We ran DFT (r2SCAN) on GaLi3Cs2S4 [Ibam, no. 72] and found that its distance to the next valence band is 0.02 eV.